TiCrRuGa (F-43m) by r2SCAN + SOC -> orbital magnetic moment of titanium with spins along the a axis -0.010 μ_B, orbital magnetic moment of ruthenium with spins along the a axis -0.002 μ_B
Zn2MnN3 (Cmc21) by r2SCAN + SOC -> orbital contribution to the Mn magnetic moment with spins oriented along [0.03 1 0] -0.015 μ_B
FeRh2Zn (Fm-3m) by r2SCAN + SOC -> orbital magnetic moment of iron with spins along the a axis 0.050 μ_B, orbital magnetic moment of rhodium with spins along the a axis 0.022 μ_B
ZrVSn (I4/mmm) by r2SCAN + SOC -> μ_orb of V (spins ∥ c) -0.031 μ_B, orbital magnetic moment of vanadium with spins along the a axis -0.031 μ_B
CuMnIrS4 (Imma) by r2SCAN + SOC -> orbital magnetic moment of copper with spins along the a axis 0.003 μ_B, orbital magnetic moment of iridium with spins along the a axis 0.005 μ_B, m_orb(Cu) for M ∥ b 0.006 μ_B
FeNiB (Pnma) by r2SCAN + SOC -> orbital magnetic moment of nickel with spins along the a axis 0.014 μ_B
FeNiRh6 (P4/mmm) by r2SCAN + SOC -> μ_orb of Ni (spins ∥ c) 0.061 μ_B, orbital magnetic moment of nickel with spins along the a axis 0.067 μ_B
WFeNiIr (I-4m2) by r2SCAN + SOC -> μ_orb of Fe (spins ∥ c) 0.099 μ_B, μ_orb of Ir (spins ∥ c) 0.026 μ_B, orbital magnetic moment of iron with spins along the a axis 0.080 μ_B